First-principles data

Task: estimate the PET-MAD-S 1.6 (machine-learned potential) result for Ga2Al2N3Sb [R3m] (remark: without LO-TO splitting).
Answer: highest zone-center phonon 763 cm⁻¹

Q: What does r2SCAN give for YRuCu [Imma] (+1% biaxial strain in the (001) plane)?
A: The density of states within about 0.2 eV of the Fermi level is 0.614 states/eV per atom, the energy relative to the unstrained cell is 1.982 meV/atom and the mean in-plane stress, positive in tension is 1.791 GPa.

Q: What does r2SCAN give for the (011) surface of Ba3Ge2B6O16 [P-1] (ending in half a plane of Ba over B)?
A: The filled surface states above valence top is 0.51 eV, the empty surface states below conduction bottom is 0.55 eV and the tensile surface stress averaged over directions is -0.1 N/m.

Q: What does r2SCAN give for a NbH2/3C-SiC (100) Schottky junction?
A: The interface energy is 1.14 J/m².

Task: estimate the r2SCAN + SOC result for holes in Cu2HgSnTeSe3 [Cm] (remark: The undoped crystal's own electrons and holes change the coefficient by 10 μV/K or more up to 10²⁰ per cm³ at 300 K, up to 10²⁰ at 600 K and up to 10²⁰ at 900 K, and the second set's often at heavier doping and lower temperature too. Those values, of which some even have their sign reversed, hang on the overlap, and on giving electrons and holes the same relaxation time. r2SCAN can close a real gap).
Answer: highest power factor over relaxation time (300 K) 9.4 ×10¹⁰ W/(m K² s), highest power factor over relaxation time (600 K) 31 ×10¹⁰ W/(m K² s) and highest power factor over relaxation time (900 K) 51 ×10¹⁰ W/(m K² s)

Q: What does r2SCAN give for the monoclinic Cu2SiS3 (2 0 1) surface (outermost layer Cu (out of CuS), subsurface S (out of SiS), Cu, CuS and SiS, from the bulk band edges)?
A: The surface ionization energy is 5.0 eV.

Q: What does r2SCAN+rVV10 shifted to the HSE06 gap give for C21H15N3O [P-1]?
A: The onset of direct absorption at 1 per μm is 3.08 eV, the calculated onset above band gap is 0.06 eV, the onset of direct absorption at 10 per μm is 3.11 eV, the direct absorption at 589 nm is 0.00 per μm and the efficiency of an ideal solar cell 0.5 μm thick by direct absorption is 3.1 %.

Task: estimate the r2SCAN result for SbPO4 [Cmcm].
Answer: nearest neighbours (P–O) 1.52 Å and nearest neighbours (Sb–O) 2.14 Å

Q: What does r2SCAN give for Y2Pd3Ag2 [C2/m]?
A: The elastic constant (C44) is 56.8 GPa, the elastic constant (C55) is 33.1 GPa, the elastic constant (C66) is 55.0 GPa, the elastic constant (C15) is -9.8 GPa, the elastic constant (C25) is 3.2 GPa and the elastic constant (C35) is 5.5 GPa.

Q: What does r2SCAN+rVV10 give for RbLuS2 [R-3m]?
A: The elastic constant (C11) is 100 GPa, the elastic constant (C12) is 25.8 GPa, the elastic constant (C13) is 28.7 GPa, the elastic constant (C33) is 96.3 GPa, the elastic constant (C44) is 32.8 GPa and the elastic constant (C14) is 12.4 GPa.

Task: estimate the r2SCAN+rVV10 result for Cs8In2O7 [P2_1/c].
Answer: gap slope with pressure 122 meV/GPa, calculated gap slope with log volume -4.20 eV, calculated least direct gap slope with log volume -4.50 eV and hydrostatic bulk modulus 34.4 GPa

Q: What does r2SCAN give for Rb2BeO2 [C2/m]?
A: The mean Bader basin volume (Rb) is 27.6 Å³, the mean Bader basin volume (Be) is 1.7 Å³ and the mean Bader basin volume (O) is 20.9 Å³.

Task: estimate the SevenNet-l3i5 (machine-learned potential) result for a neutral Mg vacancy (next to 3 Ag, 1 Mg and 12 Zn) in Mg3AgZn8 [P3m1] (36-atom cell, from the pure elements).
Answer: formation energy 1.0 eV

Q: What does LDA give for LiCdGaTe3 [Cm] (remark: doubtful)?
A: The electron effective mass is 0.12 electron masses.

Task: estimate the r2SCAN with HSE06 band edges result for a dysprosium vacancy in BaDy2PdO5 [P4/mbm] (remark: further charges may be stable).
Answer: emission width at 300 K (electron capture at charge -2) 0.56 eV

Q: What does Boltzmann equation in PET-MAD, on a structure that the potential relaxed and DFT didn't give for CuCdScO3 [R3m] (temperature: 300)?
A: The share of the lattice thermal conductivity that is tunnelling between modes at 300 K by the Boltzmann equation in a learned potential is 5.04 %, the share of the heat-carrying phonons' scattering that is by four-phonon collisions at 300 K by the Boltzmann equation in a learned potential is 18.5 %, the free path beyond which half of the heat is carried at 300 K by the Boltzmann equation in a learned potential is 14.7 nm, the lattice thermal conductivity along a at 300 K by the Boltzmann equation in a learned potential is 3.77 W/(m K), the lattice thermal conductivity along b at 300 K by the Boltzmann equation in a learned potential is 3.77 W/(m K) and the lattice thermal conductivity along c at 300 K by the Boltzmann equation in a learned potential is 4.42 W/(m K).

Q: What does r2SCAN give for MnRh4CuAl2 [P4/mmm]?
A: The field gradient Vzz (Cu) is 0.24 ×10²¹ V/m², the field gradient's asymmetry (Cu) is 0.55, the quadrupole coupling size (Cu) is 1.29 MHz and the highest NQR line (Cu) is 0.675 MHz.

Q: What does r2SCAN give for IrAgGa4 [Cmmm]?
A: The colour CIELAB (L*) is 77, the colour CIELAB (a*) is 4, the colour CIELAB (b*) is 3 and the colour CIELAB (C*) is 5.

Q: What does HSE06 give for the (100) surface of YRh2B2C [I4/mmm] (5.6 Å film)?
A: The work function is 4.2 eV.

Task: estimate the r2SCAN result for monostrontium ruthenate [R-3c].
Answer: interband ε2 (0.5 eV) 10, interband ε2 (0.75 eV) 3.1, interband ε2 (1 eV) 1.5, interband ε2 (1.25 eV) 1.9, interband ε2 (1.5 eV) 4.0 and interband ε2 (2 eV) 3.4

Q: What does r2SCAN give for the dilute limit of Se doping in L10 CoPt [P4/mmm] (remark: it replaces Co)?
A: The heat of solution at saturation is 1.83 eV and the change of volume is 8.1 Å³ per solute atom.

Task: estimate the r2SCAN result for Ba4HfTi3O12 [I4mm].
Answer: distance to the next valence band 0.08 eV

Q: What does r2SCAN+rVV10 give for SrCaZnBi2 [Cmc2_1]?
A: The highest phonon frequency is 230 cm-1, the mean phonon frequency is 106 cm-1, the Debye temperature of the mean phonon frequency is 203 K, the widest phonon gap is 0 cm-1, the zero point energy is 19.7 meV/atom and the isochoric specific heat at 298 K is 0.199 J/(g K).

Q: What does r2SCAN+rVV10 give for TlMnNbTe3 [P21/m]?
A: The mean Bader charge (Tl) is 0.49 e, the mean Bader charge (Mn) is 0.69 e, the mean Bader charge (Nb) is 1.17 e and the mean Bader charge (Te) is -0.79 e.